DFT results

orthorhombic Ca₄MgS₄Te (Immm, #71) by SevenNet-0 (machine-learned potential) => unit cell volume (Z = 2) 479.5 Å³
LaMgNi2 (Pmma) by DFT (r2SCAN) => unit cell volume (8 atoms) 155.4 Å³
Ag by PBEsol+SOC => unit cell volume (4 atoms) 66.39 Å³
hexagonal TaZn₃ (P6₃/mmc, #194) by DFT (r2SCAN) => unit cell volume 234.7 Å³, number of atoms in the cell 16, volume per atom 14.67 Å³